Q: What does r²SCAN give for AcPt2Sr (Amm2)?
A: The avg. Bader vol. (Sr) is 18.7 Å3, the avg. Bader vol. (Ac) is 25.9 Å3 and the avg. Bader vol. (Pt) is 31.6 Å3.

Task: estimate the r²SCAN result for HfTe (P-6m2).
Answer: avg. Bader vol. (Hf) 17.4 Å3 and avg. Bader vol. (Te) 29.4 Å3